Crystal  Symmetry  Functional  Remark  Result
NbGa4O8  C2/m, monoclinic  r2SCAN  without LO-TO splitting  highest optical phonon frequency at Γ 804 cm-1
Au2SrGeS2Se2  C2, monoclinic  PBEsol  -  V/N 24.8 Å³ per atom